First-principles data

Compound & Symmetry & System & Method & Remark & E$_{surf}$ [J/m2] \\
\hline
ordered CdIn$_3$SnAs$_{0.5}$P$_{4.5}$ & P1, #1 & (2$\bar{2}$1) surface & r2SCAN+rVV10 & - & 0.83 \\
Sr$_2$Bi$_2$ZnTi$_3$O$_{12}$ & C2, #5 & (201) surface & r2SCAN meta-GGA & - & 1.05 \\
LaNbMnGe$_2$ & I$\bar{4}$m2, #119 & (100) surface, thickness t = 4.0 Å & PET-OMat-S (machine-learned potential) & - & 1.41 \\
ErGaO$_3$ & P6$_3$cm, #185 & (21$\bar{3}$0) surface & r2SCAN meta-GGA & - & 1.12 \\
Hf$_3$Co$_2$In$_3$ & P$\bar{6}$2m, #189 & (21$\bar{3}$0) surface, NM calculation & DFT (PBEsol) & - & 1.74 \\
Hf$_2$Pd$_3$P$_3$ & Pnma, #62 & (301) surface & DFT (PBEsol) & - & 1.57 \\
Cs$_3$Nb$_2$Br$_9$ & P6$_3$/mmc, #194 & (10$\bar{1}$0) surface, top layer Br, then half a plane of Cs and 4 Br & r2SCAN+rVV10 & - & 0.18 \\
WB$_6$O$_{12}$ & Pnnm, #58 & (211) surface & r2SCAN meta-GGA & - & 0.36 \\
CaMgSi$_2$P$_4$ & I$\bar{4}$, #82 & (100) surface, thickness t = 15.8 Å & HSE06 hybrid DFT & doubtful: it includes the strain energy of another functional's geometry & 0.84 \\
Sr$_2$La$_2$O$_5$ & Cmce, #64 & (110) surface & r2SCAN meta-GGA & may be polar & 1.16 \\
MgZnSn & P6$_3$mc, #186 & (11$\bar{2}$1) surface & r2SCAN meta-GGA & - & 0.74 \\
YGeAsO$_6$ & P312, #149 & (11$\bar{2}$2) surface & r2SCAN meta-GGA & - & 1.25 \\
Sc$_2$Ni$_3$Ru & P6$_3$/mmc, #194 & (10$\bar{1}$0) surface & r2SCAN meta-GGA & - & 1.88 \\
alpha-RuP4 & P21/c & (010) surface, ending in P over P and Ru & r2SCAN meta-GGA & - & 1.53 \\
BaSrTe2 & R3m & (11-20) surface, 11.7 Å film & DFT (PBEsol) & - & 0.54 \\
Sr3BeN2O & P4/mmm & (110) surface, 13.2 Å film & r2SCAN+rVV10 & - & 0.74 \\